First-principles data

DFT-LDA gives Al2P in C2/m, no. 12 a unit cell volume of 197.8 Å³, a number of atoms in the cell of 12 and a volume per atom of 16.48 Å³.
PET-MAD-S 1.6+D3(BJ) (machine-learned potential) predicts that GeSiCSn in Cc, no. 9 has a unit cell volume of 281.4 Å³, a number of formula units Z of 4 and a volume per atom of 17.59 Å³.
GGA-PBEsol predicts that Ag2ZnO4 in I41/a, no. 88 has a unit cell volume (28 atoms) of 319.9 Å³.
HISS predicts that TaTi3C2N2 in I4/mmm, no. 139 has a unit cell volume of 157.4 Å³ and a number of formula units Z of 2.
r²SCAN predicts that TiTaCr in Cmcm, no. 63 has a unit cell volume of 378.5 Å³ and a number of formula units Z of 8.
HSEsol gives Bi11In20AsSe48 in F222, no. 22 a unit cell volume of 8870 Å³, a number of atoms in the cell of 320 and a volume per atom of 27.72 Å³.
SOGGA gives Y3IrCuNiAl3 in P-62m, no. 189 a unit cell volume (18 atoms) of 330.6 Å³.
optB88-vdW gives Ti3Ru2CoAl3 in P-62m, no. 189 a unit cell volume (9 atoms) of 132.1 Å³.